First-principles data

monoclinic C1 Ge3 Si2 (Cm, no. 8), ε_biax = +2% in the (001) plane | optB86b-vdW | mean density of states in a window of roughly ±0.2 eV centred on EF: 0.076 states/eV per atom
trigonal Se4 Te2 Zr3 (P3m1, no. 156) | rVV10 | mean density of states in a window of roughly ±0.2 eV centred on EF: 0.235 states/eV per atom | G_VRH: 19.87 GPa | Hill-averaged Young's modulus: 49.44 GPa | C11: 85.35 GPa | C12: 19.47 GPa | C13: 13.25 GPa
hexagonal Ag1 Ba2 Bi2 Cu1 (P-6m2, no. 187) | rev-vdW-DF2 | mean density of states in a window of roughly ±0.2 eV centred on EF: 0.068 states/eV per atom
tetragonal La1 O1 Se2 Te1 (P4/nmm, no. 129), (100) surface plane, film 4.1 angstroms in thickness | r²SCAN | mean density of states in a window of roughly ±0.2 eV centred on EF: 0.202 states/eV per atom
cubic Pt1 Zn1 Zr6 (Pm-3, no. 200) | r2SCAN+SOC | mean density of states in a window of roughly ±0.2 eV centred on EF: 1.181 states/eV per atom
Zr2InN (P63/mmc), -0.75% uniaxial strain along [0001] | r2SCAN+SOC | mean density of states in a window of roughly ±0.2 eV centred on EF: 0.404 states/eV per atom | energy relative to the unstrained structure: 0.527 meV/atom | uniaxial stress σ (positive in tension): -1.339 GPa
tetragonal Mo2 Pd1 V3 (P4/mmm, no. 123) | HSE06 | mean density of states in a window of roughly ±0.2 eV centred on EF: 0.751 states/eV per atom
orthorhombic C1 O2 Ta2 W1 (Amm2, no. 38) | r²SCAN | mean density of states in a window of roughly ±0.2 eV centred on EF: 0.499 states/eV per atom | Drude plasma energy ħω_p averaged over directions: 3.984 eV | direction-averaged resistivity scaling figure of merit (ρ0λ): 12.33 10⁻¹⁶ Ω m²
tetragonal Ba2 Zn1 (I4/mmm, no. 139) | r²SCAN | mean density of states in a window of roughly ±0.2 eV centred on EF: 0.981 states/eV per atom | Fermi-surface average of vF: 4.282 10⁵ m/s | Drude plasma energy ħω_p averaged over directions: 3.543 eV | in-plane Drude plasma frequency: 3.737 eV | Drude plasma energy ħω_p along the c axis: 3.117 eV | direction-averaged resistivity scaling figure of merit (ρ0λ): 17.79 10⁻¹⁶ Ω m²
orthorhombic Nb2 Pd1 Si2 (Immm, no. 71), +1.5% strain along the [100] axis, no transverse cell relaxation | PBEsol | mean density of states in a window of roughly ±0.2 eV centred on EF: 0.339 states/eV per atom | energy relative to the unstrained structure: 3.369 meV/atom | uniaxial stress σ (positive in tension): 4.773 GPa
hexagonal Co3 N1 (P-6m2, no. 187) | LDA | mean density of states in a window of roughly ±0.2 eV centred on EF: 0.843 states/eV per atom | Fermi-surface average of vF: 2.264 10⁵ m/s | near-EF spin polarization: -54.70 % | highest spin moment of any atom: 1.851 Bohr magnetons
cubic Al2 Ir1 Rh1 (Fm-3m, no. 225) | BEEF-vdW | mean density of states in a window of roughly ±0.2 eV centred on EF: 0.334 states/eV per atom | Fermi-surface average of vF: 4.457 10⁵ m/s
tetragonal Al1 Ir2 V1 Y1 (I-4m2, no. 119) | BEEF-vdW | mean density of states in a window of roughly ±0.2 eV centred on EF: 1.156 states/eV per atom
tetragonal Co2 Fe1 Ni2 Pt5 (P4/mmm, no. 123) | r²SCAN | mean density of states in a window of roughly ±0.2 eV centred on EF: 0.833 states/eV per atom | near-EF spin polarization: -61.94 % | G_VRH: 101.0 GPa | Hill-averaged Young's modulus: 264.4 GPa | C11: 414.4 GPa | C12: 118.0 GPa
cubic Ir1 Sn2 (Fm-3m, no. 225), +1.5% biaxial strain in (110), no Poisson relaxation | r²SCAN | mean density of states in a window of roughly ±0.2 eV centred on EF: 0.429 states/eV per atom | Fermi-surface average of vF: 7.697 10⁵ m/s | energy relative to the unstrained structure: 7.854 meV/atom | mean in-plane normal stress in the tension-positive convention: 3.867 GPa
tetragonal In1 La1 N1 Sc2 (P4/mmm, no. 123) | r²SCAN | mean density of states in a window of roughly ±0.2 eV centred on EF: 0.535 states/eV per atom | Drude plasma energy ħω_p averaged over directions: 2.782 eV | in-plane Drude plasma frequency: 2.825 eV | Drude plasma energy ħω_p along the c axis: 2.693 eV | direction-averaged resistivity scaling figure of merit (ρ0λ): 22.15 10⁻¹⁶ Ω m² | in-plane ρλ product: 21.34 10⁻¹⁶ Ω m²
orthorhombic Hf1 P2 S2 Zr1 (Imm2, no. 44) | r2SCAN+SOC | mean density of states in a window of roughly ±0.2 eV centred on EF: 0.157 states/eV per atom
orthorhombic C2 Fe1 Sc1 (Amm2, no. 38), constrained to the ErFeC2 lattice | HSE06 | mean density of states in a window of roughly ±0.2 eV centred on EF: 0.247 states/eV per atom | near-EF spin polarization: -28.00 % | highest spin moment of any atom: 2.439 Bohr magnetons
tetragonal Mn3 Rh1 Ti4 (P4/mmm, no. 123), -4.5% strain along the [110] axis, no transverse cell relaxation | r²SCAN (remark: doubtful: the average over energy may be far from the value at the Fermi level itself, and can even change the other way) | mean density of states in a window of roughly ±0.2 eV centred on EF: 0.762 states/eV per atom
γ''-NbNi3 | HSE06 | mean density of states in a window of roughly ±0.2 eV centred on EF: 0.271 states/eV per atom | Fermi-surface average of vF: 6.234 10⁵ m/s
orthorhombic Nb1 Ni2 (Immm, no. 71), under +1.2% shear between [001] and [100] | PBEsol | mean density of states in a window of roughly ±0.2 eV centred on EF: 0.730 states/eV per atom | Fermi-surface average of vF: 3.955 10⁵ m/s | energy relative to the unstrained structure: 0.299 meV/atom | shear stress: 0.609 GPa
rhombohedral Ga1 Pd6 (R-3, no. 148) | PBEsol | mean density of states in a window of roughly ±0.2 eV centred on EF: 0.913 states/eV per atom
L12 TiPd3 (Pm-3m), -3% biaxial strain in the (111) plane | GW (G₀W₀@PBE) | mean density of states in a window of roughly ±0.2 eV centred on EF: 0.272 states/eV per atom | Fermi-surface average of vF: 3.121 10⁵ m/s
Ti5Al2C3 (R-3m), +2% uniaxial strain along [11-20] | PBEsol | mean density of states in a window of roughly ±0.2 eV centred on EF: 0.337 states/eV per atom | energy relative to the unstrained structure: 4.938 meV/atom | uniaxial stress σ (positive in tension): 6.092 GPa